First-principles data

HSE06+SOC gives free holes in tetragonal Hf$_{2}$Ba$_{3}$O$_{7}$ [I4/mmm, no. 139] a Seebeck coefficient at 900 K (doping 1e+18 per cm³) of 862 μV/K, a Seebeck coefficient at 900 K (doping 1e+19 per cm³) of 664 μV/K, a Seebeck coefficient at 900 K (doping 1e+20 per cm³) of 466 μV/K and a Seebeck coefficient at 900 K (doping 1e+21 per cm³) of 268 μV/K.